F-43m GaSb (100) on Fm-3m MgSe (100) / r²SCAN+rVV10 / work of separation: 0.37 J/m^2 / smallest cross-interface atomic separation: 2.69 Å / interface dipole potential: 0.74 eV
Fd-3m MgSc2S4 (110) on P-4m2 Ga2AsP (112) [zincblende (110)] / r²SCAN+rVV10 / work of separation: 0.66 J/m^2 / smallest cross-interface atomic separation: 2.35 Å / interface dipole potential: -0.44 eV
Fm-3m NaBr (110) on Fd-3m Ge (110), lattice match 3 / r²SCAN+rVV10 / work of separation: 0.589 J/m^2 / smallest cross-interface atomic separation: 2.77 Å / interface dipole potential: -1.42 eV
Cm AlGa3N4 (010) [wurtzite (11-20)] on P6_3mc GaN (11-20) / r²SCAN+rVV10 / work of separation: 4.43 J/m^2 / smallest cross-interface atomic separation: 1.89 Å / interface dipole potential: -0.218 eV